Computed values

When zircon-type NbBO₄ (gap: HSE06, wavelength: 400, thickness: 500) is calculated with r2SCAN with independent particles and HSE06's gap, at 400 nm, the refractive index n at 400 nm (below the direct band gap) is 2.39 and the birefringence Δn at 400 nm for a photon energy below the direct gap is 0.053.